Compound & Symmetry & Functional & Remark & C$_{11}$ [GPa] & C$_{12}$ [GPa] & C$_{13}$ [GPa] & C$_{33}$ [GPa] & C$_{44}$ [GPa] \\
\hline
tetragonal lanthanum metal & I4/mmm & GGA-PBEsol & doubtful: the cell is unstable against strain in DFT & 23.42 & 49.44 & 14.46 & 47.59 & 15.70 \\